r²SCAN with spin–orbit coupling gives C4H2CdN2O2 (C2/c, #15) a valence spin splitting of 0.00 meV, a valence spin splitting coefficient α of 0.00 eV Å, a conduction spin splitting of 0.00 meV and a conduction spin splitting coefficient α of 0.00 eV Å.
r²SCAN shifted to the HSE06 gap gives InAs3O9 (Cc, #9) an onset of direct absorption at 1 per μm of 5.08 eV, a theoretical onset above band gap of 0.54 eV, an onset of direct absorption at 10 per μm of 5.72 eV, a direct absorption at 589 nm of 0.00 per μm and an efficiency of an ideal solar cell 0.5 μm thick by direct absorption of 0.0 %.
HSE03 predicts that a Pt-for-Pd substitution (11-fold site) in BaPd4B (Pnma, #62) (substitution level 1/16) has a density of states within about 0.4 eV of the Fermi level of 0.244 states/eV per atom.
r2SCAN meta-GGA predicts that YRhSbO (P4/nmm, #129) has a shear modulus of 36.8 GPa, a Young's modulus of 97.8 GPa, a Poisson ratio of 0.33, a density of 7.48 g/cm³, a hydrostatic bulk modulus of 89.6 GPa and a universal anisotropy index of 1.1.